Computed values

At the DFT-r2SCAN level, Y3Ru2 in P63/m shows an absorption cross section per unit volume of a small sphere in water from 400 to 700 nm of 12 μm²/μm³ and an absorption cross section per unit volume of a small sphere in water from 700 to 1350 nm of 4.4 μm²/μm³.
According to r2SCAN+rVV10, P4132 Ta3Al2C(100) on Fd-3m ScNi2(100) has a separation work of 4.48 J m-2, a smallest cross-interface atomic separation of 2.03 Å and a ΔΦ (Ta3Al2C relative to ScNi2) of -0.02 eV.